DFT results

Formula, Space group, Method, ΔH_f [eV per atom], measured
monoclinic uranyl iodate, P21/c, r²SCAN, -1.37, UO2(IO3)2 (phase not stated): formation enthalpy -1461.3 kJ/mol (298.15 K)
MgPdZn, Cmcm, r²SCAN, -0.53, -
orthorhombic AlW5, Cmmm, r²SCAN, 0.04, -
ZrZn7, P4/mmm, r²SCAN, -0.13, -